DFT results

formula	symmetry	theory	result
LiCuCl₂	P4/mmm	SevenNet-l3i5 (machine-learned potential)	unit cell volume 67.12 Å³; number of atoms in the cell 4
NdP₅	P2₁/m	DFT (r2SCAN)	unit cell volume 259.2 Å³; number of atoms in the cell 12
Cd₃Ga	Cmcm	DFT (r2SCAN)	unit cell volume 342.0 Å³; number of atoms in the cell 16; volume per atom 21.38 Å³
GaScIn2N4	R-3m	DFT-LDA	unit cell volume (hexagonal axes) 266.8 Å³; number of formula units Z 3
MoSSe	P-3m1	PET-OMAD-S+D3(BJ) (machine-learned potential)	unit cell volume (Z = 2) 104.8 Å³
K₂MnHfSe₄	P2/m	r2SCAN+rVV10	unit cell volume 203.6 Å³; number of atoms in the cell 8
Al₅NAs₂P₂	R3m	DFT (r2SCAN)	unit cell volume (hexagonal axes) 578.2 Å³; number of formula units Z 3; volume per atom 19.27 Å³
Mn2Fe2N	Cmmm	DFT (PBEsol)	unit cell volume 100.8 Å³; number of atoms in the cell 10
Ca₂MgAl₂	Immm	DFT (r2SCAN)	unit cell volume 267.3 Å³; number of formula units Z 2; volume per atom 26.73 Å³
CaYPd₆	P4/mmm	DFT (r2SCAN)	unit cell volume 137.3 Å³; number of formula units Z 1
CsZn₂Cl₅	P31m	r2SCAN+rVV10	unit cell volume (8 atoms) 216.6 Å³; volume per atom 27.07 Å³
Y₂Ge	P-3m1	DFT (r2SCAN)	unit cell volume 95.22 Å³; number of formula units Z 1
HfPd₂Ni	I4/mmm	DFT (PBEsol)	unit cell volume 117.4 Å³; number of formula units Z 2
NiPuCl₆	R-3	r2SCAN+U	unit cell volume (hexagonal axes) 596.6 Å³; number of formula units Z 3; volume per atom 24.86 Å³
TlSrO₂Cl	C2/m	DFT (r2SCAN)	unit cell volume 417.6 Å³; number of atoms in the cell 20
TiMo₂SnTe₈	C2/m	DFT (PBEsol)	unit cell volume 665.4 Å³; number of atoms in the cell 24